Simulation summary

| compound | space group | method | formation enthalpy [eV/atom] |
|---|---|---|---|
| CoGaGeO5 | #14 | r2SCAN+U | -1.75 |
| Pb7BeSn24Te32 | #160 | r2SCAN | -0.31 |